First-principles data

- Zr2SSeTe2 (P3m1), -3% biaxial strain in the (0001) plane: DFT-LDA (remark: without LO-TO splitting) maximum zone-center phonon frequency (no LO-TO splitting) 324 cm-1